Simulation summary

We ran r2SCAN on Y2Pt4Ga3Ge (space group P-4m2, no. 115) and found that its average Bader charge of Y is 1.84 e, its average Bader charge of Pt is -1.32 e, its average Bader charge of Ga is 0.46 e and its average Bader charge of Ge is 0.23 e.

We ran r2SCAN on Sc7Cu2Se2 (space group Imm2, no. 44) and found that its average Bader charge of Sc is 1.26 e, its average Bader charge of Cu is -2.70 e and its average Bader charge of Se is -1.70 e.

When CuRhSe4 (space group C2/m, no. 12) is calculated with r2SCAN, the average Bader charge of Cu is 0.44 e, the average Bader charge of Rh is 0.31 e and the average Bader charge of Se is -0.19 e.

When Mg5Pd2 (space group Ibam, no. 72) is calculated with r2SCAN, the average Bader charge of Mg is 1.45 e and the average Bader charge of Pd is -3.63 e.

When Sr4AuBi2Sb2 (space group C2/m, no. 12) is calculated with r2SCAN+rVV10, the average Bader charge of Sr is 1.41 e, the average Bader charge of Au is -0.92 e, the average Bader charge of Bi is -1.01 e and the average Bader charge of Sb is -1.34 e.

When Cu2HgGeTe2Se2 (space group Fmm2, no. 42) is calculated with r2SCAN+rVV10, the average Bader charge of Cu is 0.32 e, the average Bader charge of Hg is 0.27 e, the average Bader charge of Ge is 0.68 e, the average Bader charge of Te is -0.23 e and the average Bader charge of Se is -0.57 e.

We ran r2SCAN+rVV10 on Na3MgIn3I8 (space group R-3m, no. 166) and found that its average Bader charge of Na is 0.86 e, its average Bader charge of Mg is 1.68 e, its average Bader charge of In is 0.64 e and its average Bader charge of I is -0.78 e.

We ran r2SCAN on ScFe3B2 (space group P6/mmm, no. 191) and found that its average Bader charge of Sc is 1.60 e, its average Bader charge of Fe is -0.01 e and its average Bader charge of B is -0.78 e.